Within r²SCAN+U, Cs₂UBr₆ in Fm3̄m, No. 225 is found to have a square root of the per-axis mean-square displacement (MSD) of Cs at 298 K of 0.218 Å, a square root of the per-axis mean-square displacement (MSD) of U at 298 K of 0.156 Å and a square root of the per-axis mean-square displacement (MSD) of Br at 298 K of 0.218 Å.
chalcopyrite CuAlTe₂ was studied in r²SCAN+rVV10, where its square root of the per-axis mean-square displacement (MSD) of Cu at 298 K equals 0.127 Å, its square root of the per-axis mean-square displacement (MSD) of Al at 298 K equals 0.105 Å and its square root of the per-axis mean-square displacement (MSD) of Te at 298 K equals 0.100 Å.
Within r2SCAN, C49 HfSi₂ is found to have a square root of the per-axis mean-square displacement (MSD) of Hf at 298 K of 0.055 Å and a square root of the per-axis mean-square displacement (MSD) of Si at 298 K of 0.068 Å.
Within r2SCAN, InNbO₄ in P2/c, No. 13 is found to have a square root of the per-axis mean-square displacement (MSD) of In at 298 K of 0.068 Å, a square root of the per-axis mean-square displacement (MSD) of Nb at 298 K of 0.062 Å and a square root of the per-axis mean-square displacement (MSD) of O at 298 K of 0.079 Å.
Within r²SCAN+rVV10, MnS₂ in P3̄m1, No. 164 is found to have a square root of the per-axis mean-square displacement (MSD) of Mn at 298 K of 0.086 Å and a square root of the per-axis mean-square displacement (MSD) of S at 298 K of 0.089 Å.
Within r2SCAN, CsNaTiO3 in Cmcm is found to have a square root of the per-axis mean-square displacement (MSD) of Cs at 298 K of 0.114 Å, a square root of the per-axis mean-square displacement (MSD) of Na at 298 K of 0.112 Å, a square root of the per-axis mean-square displacement (MSD) of Ti at 298 K of 0.080 Å and a square root of the per-axis mean-square displacement (MSD) of O at 298 K of 0.103 Å.
Within r²SCAN+U, Mg₃NiO₄ in Pm3̄m, No. 221 is found to have a square root of the per-axis mean-square displacement (MSD) of Mg at 298 K of 0.063 Å, a square root of the per-axis mean-square displacement (MSD) of Ni at 298 K of 0.058 Å and a square root of the per-axis mean-square displacement (MSD) of O at 298 K of 0.063 Å.
sanguite (KCuCl₃) was studied in r²SCAN+rVV10, where its square root of the per-axis mean-square displacement (MSD) of K at 298 K equals 0.168 Å, its square root of the per-axis mean-square displacement (MSD) of Cu at 298 K equals 0.144 Å and its square root of the per-axis mean-square displacement (MSD) of Cl at 298 K equals 0.153 Å.